Computed values

Ba₂PtZn (Amm2) was studied in DFT (r2SCAN), where its ωp equals 3.05 eV, its rms Fermi velocity ⟨v_F²⟩^(1/2) equals 4.24 ×10⁵ m/s, its ρ0 × λ equals 23.8 ×10⁻¹⁶ Ω m², its minimum plasma frequency equals 2.50 eV, its ħω_p (max) equals 3.48 eV and its ρ × λ (best axis) equals 20.6 ×10⁻¹⁶ Ω m².